First-principles data

formula & space group & theory & magnitude of e²qQ/h at the La site [MHz] & highest ν_NQR(La) [MHz] \\
\hline
RbLaI4 & C2/c & r2SCAN+rVV10 & 13.8 & 2.84 \\